First-principles data

According to PBEsol, cubic Hf3NbC4 (Pm-3m, No. 221) has a volume of 11.9 Å³ per atom.

At the r2SCAN level, hexagonal Cs2HgF6 (P63mc, No. 186) shows a mean Bader basin volume (Cs) of 34.0 Å³, a mean Bader basin volume (Hg) of 13.8 Å³ and a mean Bader basin volume (F) of 16.4 Å³.

At the r2SCAN level, ZrTiPt6 (P63/mmc) shows an interband ε2 (0.5 eV) of 38, an interband ε2 (0.75 eV) of 36, an interband ε2 (1 eV) of 33, an interband ε2 (1.25 eV) of 29, an interband ε2 (1.5 eV) of 26 and an interband ε2 (2 eV) of 36.

At the r2SCAN level, monoclinic K3Bi(PO4)2 (P21/m, No. 11) shows a field gradient Vzz (Bi) of 7.93 ×10²¹ V/m², a field gradient's asymmetry (Bi) of 0.90, a quadrupole coupling size (Bi) of 80.9 MHz and a highest NQR line (Bi) of 12.6 MHz.

According to HSE06, Ru4ZnGa5 (P4/mmm) has a volume of 13.8 Å³ per atom.

According to HSE06+D3, tetragonal CdTe (P42/mnm, No. 136) has a calculated least direct gap of 1.79 eV, a calculated band gap with spin-orbit coupling of 1.49 eV, a density of 5.65 g/cm³ and an energy above competing phases of 72 meV/atom. In experiments on CdTe (cubic, F-43m), the band gap is 1.45 eV. In experiments on CdTe (phase not stated), the density is 5.87 g/cm³ (4 K).

According to r2SCAN, monoclinic TaInSeCl4 (C2, No. 5) has a density of 4.234 g/cm³, a mean distance to the nearest neighbour of 2.456 Å, a lattice constant a of 11.50 Å, a lattice constant b of 5.862 Å, a lattice constant c of 6.738 Å and a β of the conventional cell of 116.9 °.

According to r2SCAN, ScNi4Rh (F-43m) has a field gradient Vzz (Sc) of 0.00 ×10²¹ V/m², a field gradient Vzz (Ni) of 0.79 ×10²¹ V/m², a field gradient's asymmetry (Ni) of 0.00, a quadrupole coupling size (Ni) of 3.09 MHz, a highest NQR line (Ni) of 1.55 MHz and a field gradient Vzz (Rh) of 0.00 ×10²¹ V/m².

According to r2SCAN, tetragonal MoPd9Ag2 (P4/mmm, No. 123) has a colour CIELAB (L*) of 85, a colour CIELAB (a*) of 0.00, a colour CIELAB (b*) of 1 and a colour CIELAB (C*) of 1.

According to r2SCAN, rhombohedral LaLuO3 (R-3c, No. 167) (remark: has imaginary modes; without LO-TO splitting) has a highest zone-center phonon frequency of 663 cm⁻¹.

According to r2SCAN + spin-orbit coupling, n-type carriers in cubic BaSrHfSnO6 (F-43m, No. 216) has a Seebeck coefficient at 900 K (doping 1e+18 per cm³) of -529 μV/K, a Seebeck coefficient at 900 K (doping 1e+19 per cm³) of -334 μV/K and a Seebeck coefficient at 900 K (doping 1e+20 per cm³) of -171 μV/K.

At the r2SCAN level, monoclinic AlNb(PO4)2(SO4) (Cc, No. 9) shows an isochoric specific heat at 298 K of 0.653 J/(g K).

At the r2SCAN+rVV10 level, monoclinic MnTa2Se6 (C2/m, No. 12) shows a resistivity times mean free path along worst axis of 126 ×10⁻¹⁶ Ω m² and a spin polarisation of current of -4 %.

At the r2SCAN+rVV10 level, monoclinic AuF (P21/m, No. 11) shows a volume of 14.6 Å³ per atom.

At the r2SCAN level, tetragonal MnPt2Zn (I4/mmm, No. 139) shows a formation energy of -0.70 eV per atom.

According to r2SCAN+rVV10, rhombohedral La8AsP3Se4 (R-3m, No. 166) has a states at the Fermi level of 0.41 per eV per atom.

At the r2SCAN level, orthorhombic SrAg2GaGe (Imm2, No. 44) shows a reflectance (450 nm) of 57 %, a reflectance (550 nm) of 51 %, a reflectance (633 nm) of 50 % and a reflectance (650 nm) of 49 %.

At the r2SCAN level, Cu2HgSnS4 (I-42m) shows a lowest optical phonon at the zone centre (negative if imaginary) of 44.49 cm⁻¹, a mean lattice thermal conductivity at 300 K of 2.051 W/(m K), a lattice thermal conductivity across the c axis at 300 K of 2.275 W/(m K) and a mean lattice thermal conductivity at 300 K with a single isotope of each element of 2.068 W/(m K).

According to r2SCAN, orthorhombic Hg2ZnF6 (Cmce, No. 64) has a density of 8.71 g/cm³ and a cohesive energy of 2.72 eV/atom.

At the r2SCAN level, tetragonal TaMo2 (I4/mmm, No. 139) shows a colour CIELAB (L*) of 79, a colour CIELAB (a*) of 3, a colour CIELAB (b*) of -3 and a colour CIELAB (C*) of 4.

According to PBEsol, a Se substitutional on As (Se(As)) in tetragonal AgIn2AsS2 (I-4m2, No. 119) (1 out of 5) has a substitution energy of -0.12 eV.

According to r2SCAN+rVV10 with HSE06 band edges, P6/mmm YSi2(10-10) on P4/nmm LaSF(001) (remark: this method failed a lab check: a barrier's change between two metals on one substrate) has an electron barrier of 0.00 eV and a hole barrier of 2.36 eV.

At the HISS level, monoclinic TiAl6 (C2/m, No. 12) shows a density of states within about 0.4 eV of the Fermi level of 0.441 states/eV per atom.

At the HSE06 level, B3P2Sb (P3m1) shows a volume of 13.6 Å³ per atom.